With r2SCAN+rVV10, we obtain for Be(0001)/rock salt-type KBr(110) (remark: this method failed a lab check: a work of adhesion's change between two substrates) a work of separation of 0.27 J m-2, an adhesion energy W_ad (capped at twice the metal's surface energy) of 0.27 J m-2 and a Young–Dupré contact angle of 150 deg.
Calculations on F-43m CuI(111)A on Immm CsO(010) with r2SCAN+rVV10 yield a work of separation of 0.594 J m-2, a closest atomic contact across the interface of 1.97 Å and a dipole-induced potential shift at the interface of 1.85 eV.
With r2SCAN+rVV10, we obtain for Ir(111) (Fm-3m) on a Nb(111) (Im-3m) substrate a work of separation of 4.96 J m-2, a closest atomic contact across the interface of 2.50 Å and a contact potential V_c of 1.72 eV.
Calculations on NiAl(110) (Pm-3m) on a TiSi(001) (Pnma) substrate with r2SCAN+rVV10 yield a work of separation of 2.84 J m-2, a closest atomic contact across the interface of 2.22 Å and a contact potential V_c of 0.956 eV.